Computed values

Ru₃ThC in Pm3̄m, No. 221 was studied in DFT-r2SCAN, where its net moment m per formula unit equals 0.00 μ_B.
orthoferrite ytterbium ferrite was studied in PBE+U, where its net moment per formula unit equals 1.0 μB.
Within r2SCAN+rVV10, InSiSb in Imm2, No. 44 is found to have a magnetic moment of 0.00 μB per formula unit.
Nb₂LiO₅ in P1̄, No. 2 was studied in DFT-r2SCAN (remark: the magnetic order is undecided), where its net moment per formula unit equals 1.00 μB.
MoV₂TiO₁₀ in P2₁, No. 4 was studied in r2SCAN+rVV10, where its total magnetic moment equals 0.00 μB per formula unit.
Within DFT-PBE, CrCuCsSe₃ in Cmcm, No. 63 is found to have a magnetic moment of 2.35 μB per formula unit.
Within r2SCAN+rVV10, Au₂Sb₃ in R3̄m, No. 166 is found to have a net moment of 0.00 μB/formula unit.
Within DFT-HSE06, ZnHgS₂ in R3m, No. 160 is found to have a net moment m per formula unit of 0.00 μ_B.
Within DFT-r2SCAN, Pt₈NiTi₈Ge₈ in F4̄3m, No. 216 is found to have a magnetic moment per formula unit of 0.00 μB.
NiCoRu in P3m1, No. 156 was studied in DFT-PBEsol (remark: another spin order may be lower), where its total spin moment equals 2.04 μB per formula unit.
CdRuYH₆ in F4̄3m, No. 216 was studied in DFT-r2SCAN, where its magnetic moment per formula unit equals 0.00 μB.
CrNbGe in P6̄2m, No. 189 was studied in DFT-PBEsol, where its net moment per formula unit equals 0.00 μB.
Within DFT-r2SCAN, In₃AgY₈ in P6₃mc, No. 186 is found to have a net moment m per formula unit of 0.00 μ_B.
Within DFT-r2SCAN, SbAsO₄ in P2₁/c, No. 14 is found to have a magnetic moment per formula unit of 0.00 μB.
Within DFT-HSE06, BiCrO₃ in Pm3̄m, No. 221 is found to have a magnetic moment per formula unit of 0.00 μB.
Cs₂₀As₄TeS₁₅F₈ in Cm, No. 8 was studied in HSEsol, where its total spin moment equals 0.00 μB per formula unit.